{"formula": "Nb₆O₂₁Ti₂V", "sg": "Cm, no. 8", "xc": "r2SCAN meta-GGA", "remark": "another spin order may be lower", "magnetic moment [μB per formula unit]": 0.99}
{"formula": "Pb4ZnTe5", "sg": "P3m1", "xc": "r2SCAN meta-GGA", "total magnetization [μB per formula unit]": 0.00}
{"formula": "CoSn", "sg": "P6₃/mmc, no. 194", "xc": "r2SCAN meta-GGA", "remark": "the magnetic order is undecided", "net moment [μB/formula unit]": 0.00}
{"formula": "MnPd₂", "sg": "C2/m, no. 12", "xc": "DFT (PBEsol)", "net moment [μB/formula unit]": 0.00}
{"formula": "PbGaO(PO4)", "sg": "P212121", "xc": "r2SCAN meta-GGA", "total magnetic moment [μB/formula unit]": 0.00}
{"formula": "K4Sc14Se21", "sg": "C2/m", "xc": "r2SCAN meta-GGA", "magnetic moment per formula unit [μB]": 0.00}
{"formula": "Ag₄GdLi₅", "sg": "C2/m, no. 12", "xc": "r2SCAN meta-GGA", "total magnetization [μB per formula unit]": 0.00}
{"formula": "Al₂F₂O₅Sr₃", "sg": "I4/mmm, no. 139", "xc": "HSE06 hybrid DFT", "magnetic moment per formula unit [μB]": 0.00}
{"formula": "Li3MnGe4", "sg": "P-1", "xc": "DFT (PBE)", "M_tot per f.u. [μ_B]": 0.00}
{"formula": "Cs₂S₂", "sg": "Immm, no. 71", "xc": "r2SCAN meta-GGA", "M_tot per f.u. [μ_B]": 0.00}
{"formula": "Br₃PSZr₃", "sg": "P3m1, no. 156", "xc": "r2SCAN+rVV10", "remark": "the magnetic order is undecided", "magnetic moment per formula unit [μB]": 1.02}
{"formula": "Nd₂O₂S", "sg": "P-3m1, no. 164", "xc": "r2SCAN meta-GGA", "remark": "4f moments left out", "net moment [μB/formula unit]": 0.00}
{"formula": "Cu8H", "sg": "P-3m1", "xc": "r2SCAN+rVV10", "total spin moment [μB/formula unit]": 0.00}
{"formula": "Be₄N₄Si", "sg": "Cmcm, no. 63", "xc": "DFT (PBE)", "total magnetic moment [μB/formula unit]": 0.00}
{"formula": "GeHgIn₂N₄", "sg": "I-42m, no. 121", "xc": "r2SCAN+rVV10", "total magnetic moment per formula unit [μB]": 0.00}
{"formula": "AlCo₄Mn₃", "sg": "Im-3m, no. 229", "xc": "r2SCAN meta-GGA", "total spin moment [μB/formula unit]": 12.09}
{"formula": "Ca₂O₆TaW", "sg": "R3, no. 146", "xc": "r2SCAN+U", "total magnetization [μB per formula unit]": 0.00}
{"formula": "LiMnRuO6", "sg": "C2", "xc": "r2SCAN meta-GGA", "total magnetic moment [μB per formula unit]": 0.00}
{"formula": "B₅S₄Se", "sg": "R-3m, no. 166", "xc": "r2SCAN meta-GGA", "net magnetic moment [μB/formula unit]": 0.00}
{"formula": "BaIrH6", "sg": "R-3m", "xc": "r2SCAN meta-GGA", "remark": "another spin order may be lower", "magnetic moment per formula unit [μB]": 1.00}
{"formula": "NaCl-type BaS", "xc": "r2SCAN meta-GGA", "total magnetic moment [μB/formula unit]": 0.00}
{"formula": "Br₆K₂Pt", "sg": "I4/m, no. 87", "xc": "r2SCAN meta-GGA", "net moment [μB/formula unit]": 0.00}
{"formula": "IrNi₁₁Ta₆Te₁₂", "sg": "Cm, no. 8", "xc": "r2SCAN+rVV10", "M_tot per f.u. [μ_B]": 0.00}
{"formula": "Mn3B4", "sg": "Immm", "xc": "SCAN", "magnetic moment [μB per formula unit]": 6.97}
{"formula": "Hf2In3CCl2", "sg": "P-3m1", "xc": "r2SCAN+rVV10", "total magnetization [μB per formula unit]": 0.00}
{"formula": "C₅CrNb₅", "sg": "Cm, no. 8", "xc": "r2SCAN meta-GGA", "total magnetization [μB per formula unit]": 0.00}
{"formula": "Cl₂Ge", "sg": "P4₂/mnm, no. 136", "xc": "rev-vdW-DF2", "net moment per formula unit [μB]": 0.00}
{"formula": "AlBeNiO₄", "sg": "Pnma, no. 62", "xc": "r2SCAN+U", "total magnetic moment [μB/formula unit]": 1.00}
{"formula": "CaMgP₄V₂", "sg": "P4/mmm, no. 123", "xc": "DFT (PBEsol)", "remark": "another spin order may be lower", "total spin moment [μB per formula unit]": 1.95}
{"formula": "Pu2RuHg", "sg": "P4/mmm", "xc": "DFT (PBE)", "M_tot per f.u. [μ_B]": 4.45}
{"formula": "Ba₇O₁₂Ru₂", "sg": "P2₁, no. 4", "xc": "r2SCAN meta-GGA", "magnetic moment per formula unit [μB]": 0.00}
{"formula": "LaZr₃₅", "sg": "P6/mmm, no. 191", "xc": "r2SCAN meta-GGA", "net magnetic moment [μB/formula unit]": 0.00}